Computed values

formula, functional, conduction band discontinuity ΔE_c (positive if higher in Al0.6875Ga0.3125N) [eV], calculated band gap of Al0.3125Ga0.6875N [eV], calculated band gap of Al0.6875Ga0.3125N [eV]
"Al0.3125Ga0.6875N–Al0.6875Ga0.3125N heterointerface, coherently strained to (0001)-oriented AlN", HSE06 + spin-orbit coupling, 0.496, 3.965, 4.797